Computed values

Formula; Symmetry; Theory; Result
LiMgAlF6; P321; r2SCAN meta-GGA; "ordinary refractive index 1.404; refractive index nc (E ∥ c) 1.397"
NaCaBe2(BO3)2F; #9; r2SCAN meta-GGA; "index of refraction (polarization at polar angle 1° from z, azimuth 0° from x) 1.547; index of refraction (polarization at polar angle 89° from z, azimuth 180° from x) 1.622; refractive index for light polarized along the b axis 1.625"
K2ZnCl4 (potassium zinc chloride); #33; r2SCAN meta-GGA; "refractive index for polarisation parallel to the a-axis 1.602; refractive index for light polarized along the b axis 1.574; refractive index nc (E ∥ c) 1.592"
AgC4N3; Ima2; r2SCAN and r2SCAN+rVV10; "refractive index for polarisation parallel to the a-axis 1.975; refractive index for light polarized along the b axis 1.627; refractive index nc (E ∥ c) 1.897"